Simulation summary

Compound  Symmetry  System  Theory  Remark  Maximum PF/τ at 300 K [×10¹⁰ W/(m K² s)]  Maximum PF/τ at 600 K [×10¹⁰ W/(m K² s)]  Maximum PF/τ at 900 K [×10¹⁰ W/(m K² s)]
Mg3Ga2S6  R3  hole carriers  HSE06 + spin-orbit coupling  -  12  19  21
Zr2TiPd4As4  Pm  mobile electrons  r2SCAN + spin-orbit coupling  The undoped crystal's own electrons and holes change the coefficient by 10 μV/K or more up to 10²¹ per cm³ at 300 K, up to 10²¹ at 600 K and up to 10²¹ at 900 K, and the second set's often at heavier doping and lower temperature too. Those values, of which some even have their sign reversed, hang on the overlap, and on giving electrons and holes the same relaxation time. r2SCAN can close a real gap. HSE06 gives these bands no gap  0.93  2.0  1.2
AlSb  P42/mnm  holes  HSE06 + spin-orbit coupling  -  4.2  13  28
SrAl2GeO6  C2/c  hole carriers  HSE06 + spin-orbit coupling  -  5.3  11  15